First-principles data

We ran r2SCAN on YNiPtGa (P63mc) and found that its Ga-site V_zz is 9.74 ×10²¹ V/m², its Ga-site field-gradient asymmetry parameter is 0.00, its magnitude of e²qQ/h at the Ga site is 40.3 MHz and its frequency of the uppermost Ga NQR line is 20.1 MHz.
When GaHfSbO6 (P42nm) is calculated with r2SCAN, the Ga-site V_zz is 1.70 ×10²¹ V/m², the Ga-site field-gradient asymmetry parameter is 0.75, the magnitude of e²qQ/h at the Ga site is 7.05 MHz, the frequency of the uppermost Ga NQR line is 3.84 MHz, the Hf-site V_zz is 18.1 ×10²¹ V/m² and the Hf-site field-gradient asymmetry parameter is 0.38.
When O₆PdTeZn (P3̄1c, trigonal) is calculated with r2SCAN, the O-site V_zz is -15.2 ×10²¹ V/m², the O-site field-gradient asymmetry parameter is 0.23, the magnitude of e²qQ/h at the O site is 9.42 MHz and the frequency of the uppermost O NQR line is 2.80 MHz.
When pyrochlore Mn₂O₇Tl₂ is calculated with r2SCAN+U, the Tl-site V_zz is -22.0 ×10²¹ V/m², the Tl-site field-gradient asymmetry parameter is 0.00, the Mn-site V_zz is 1.77 ×10²¹ V/m², the Mn-site field-gradient asymmetry parameter is 0.00, the magnitude of e²qQ/h at the Mn site is 14.1 MHz and the frequency of the uppermost Mn NQR line is 4.23 MHz.
When La4Pt2Au (I41/amd) is calculated with r2SCAN, the La-site V_zz is 2.51 ×10²¹ V/m², the magnitude of e²qQ/h at the La site is 12.5 MHz and the frequency of the uppermost La NQR line is 2.57 MHz.
We ran r2SCAN on ordered Ga₀.₅Al₁.₅O₃ (P1̄, triclinic) and found that its Ga-site V_zz is 3.89 ×10²¹ V/m², its Ga-site field-gradient asymmetry parameter is 0.91, its magnitude of e²qQ/h at the Ga site is 16.1 MHz and its frequency of the uppermost Ga NQR line is 9.09 MHz.
When PtSiTa (Pnma, orthorhombic) is calculated with r2SCAN, the Ta-site V_zz is -5.71 ×10²¹ V/m², the Ta-site field-gradient asymmetry parameter is 0.92, the magnitude of e²qQ/h at the Ta site is 438 MHz, the frequency of the uppermost Ta NQR line is 85.2 MHz and the Si-site field-gradient asymmetry parameter is 0.23.
When Al₃Ir₂La (P6/mmm, hexagonal) is calculated with r2SCAN, the La-site V_zz is 29.5 ×10²¹ V/m², the La-site field-gradient asymmetry parameter is 0.00, the magnitude of e²qQ/h at the La site is 147 MHz, the frequency of the uppermost La NQR line is 31.5 MHz, the Al-site V_zz is 3.71 ×10²¹ V/m² and the Al-site field-gradient asymmetry parameter is 0.91.